Simulation summary

At the DFT-r2SCAN level, Cu3 Sc3 Zn8 (Immm) shows a mean Sc Bader volume of 11.9 Å3, a mean Cu Bader volume of 14.4 Å3 and a mean Zn Bader volume of 17.1 Å3.
According to r2SCAN+rVV10, Ni2 Rb1 Te3 (P-3m1) has a mean Rb Bader volume of 28.9 Å3, a mean Ni Bader volume of 15.0 Å3 and a mean Te Bader volume of 37.4 Å3.
At the DFT-r2SCAN level, Al5 Ir2 Y1 (Immm) shows a mean Y Bader volume of 16.5 Å3, a mean Ir Bader volume of 38.6 Å3 and a mean Al Bader volume of 9.5 Å3.
At the DFT-r2SCAN level, Ga4 Mg1 Rh2 (P4_2/mnm) shows a mean Mg Bader volume of 6.2 Å3, a mean Rh Bader volume of 21.2 Å3 and a mean Ga Bader volume of 15.8 Å3.
According to r2SCAN+rVV10, Y3AsTe2 (P-3m1) has a mean Y Bader volume of 16.7 Å3, a mean As Bader volume of 34.1 Å3 and a mean Te Bader volume of 40.2 Å3.
At the r2SCAN+rVV10 level, As1 Y2 (Pnma) shows a mean Y Bader volume of 22.7 Å3 and a mean As Bader volume of 32.2 Å3.
According to DFT-r2SCAN, AgHgRhF6 (P-31c) has a mean Ag Bader volume of 20.1 Å3, a mean Hg Bader volume of 19.8 Å3, a mean Rh Bader volume of 12.1 Å3 and a mean F Bader volume of 13.4 Å3.
At the DFT-r2SCAN level, As1 K1 O6 Te1 (P312) shows a mean K Bader volume of 20.6 Å3, a mean As Bader volume of 6.0 Å3, a mean Te Bader volume of 8.8 Å3 and a mean O Bader volume of 15.3 Å3.